Calculated properties

Crystal	Symmetry	Theory	Result
orthorhombic Br2 Cd3 Se2	Pmc21, orthorhombic	r2SCAN+rVV10	net magnetic moment 0.00 μB per formula unit
monoclinic Al2H6B3C3P5O20	P21, monoclinic	HSEsol	total spin moment 0.00 μB/formula unit
tetragonal Cu1 Ni2 Si1	I4/mmm, tetragonal	DFT (PBEsol)	total magnetic moment per formula unit 0.00 μB
cubic B1 Co6 Ta2	Fm-3m, cubic	revTPSS	magnetic moment per formula unit 0.95 μB
monoclinic Nb1 Se3	P21/m, monoclinic	LAK	total spin moment 0.00 μB per formula unit
LaC6	R-3m	r2SCAN meta-GGA	total magnetic moment per formula unit 0.00 μB
monoclinic Be1 N2 Ti1	C2/m, monoclinic	r2SCANh	total spin moment 0.00 μB per formula unit
monoclinic Co4 Ga1 In1 Y4	C2/m, monoclinic	DFT-LDA	net moment 0.27 μB/formula unit
Li4TiO4	P-43m	HSE06 hybrid DFT	net magnetic moment 0.00 μB/formula unit
chalcopyrite LiGaSe2	-	HSEsol	net magnetic moment per f.u. 0.00 μ_B
monoclinic P2 S6 Sn2	C2/c, monoclinic	r2SCAN+rVV10	magnetic moment 0.00 μB/formula unit
orthorhombic Br2 Cd1 Te1 Zn1	Imm2, orthorhombic	r2SCAN meta-GGA	magnetic moment per formula unit 0.00 μB